Computed values

According to PET-OMat-S (machine-learned potential), LaCo2PbSi (I4mm) has a cell volume (Z = 2) of 191.9 Å³. At the r²SCAN level, B2 ScRh (Pm-3m) shows a cell volume of 33.10 Å³, a number of formula units Z of 1 and a volume per atom of 16.55 Å³. According to MACE-MPA-0 (machine-learned potential), B6N3AsP2 (Cm) has a cell volume (24 atoms) of 221.3 Å³ and a volume per atom of 9.221 Å³. At the r²SCAN level, Ni2AgSn (Ama2) shows a cell volume of 232.4 Å³ and a number of formula units Z of 4. At the rMS-RPBEl level, TiIn6 (Fm-3m) shows a cell volume (28 atoms) of 686.6 Å³ and a volume per atom of 24.52 Å³. At the rSCAN level, PbHfO3 (P4mm) shows a cell volume of 70.49 Å³ and a number of formula units Z of 1. At the GGA-PBE level, HfSnO4 (Cmmm) shows a cell volume (Z = 2) of 152.2 Å³ and a volume per atom of 12.68 Å³. According to GGA-PBEsol, SmCuAl (P-62m) has a cell volume of 173.2 Å³ and a number of atoms in the cell of 9. At the mBEEF level, Co2CuAl (P4/mmm) (remark: doubtful) shows a cell volume of 45.04 Å³, a number of formula units Z of 1 and a volume per atom of 11.26 Å³. At the HSE level, Pd3Se (Cmcm) shows a cell volume of 263.8 Å³ and a number of formula units Z of 4. At the r²SCAN level, Sc5Sn2Sb (I4/mcm) shows a cell volume of 750.1 Å³ and a number of atoms in the cell of 32. According to GGA-PBEsol, CdZn2SeTe2 (P3m1) has a cell volume of 167.8 Å³ and a number of formula units Z of 1. At the GGA-PBEsol level, PtGe (F-43m) (remark: doubtful) shows a cell volume (Z = 4) of 170.9 Å³. At the r²SCAN level, Cd3ZnSe4 (Amm2) shows a cell volume of 436.3 Å³, a number of formula units Z of 2 and a volume per atom of 27.27 Å³. According to rev-vdW-DF2, TaPtS4 (P2/m) has a cell volume (6 atoms) of 118.5 Å³. According to r²SCAN, Be4ZrN4 (P2/c) has a cell volume of 155.0 Å³ and a number of atoms in the cell of 18.